Simulation summary

InB3P4 [P-4m2] by r²SCAN => conventional cell volume (Z = 1) 116.2 Å³, volume per atom 14.52 Å³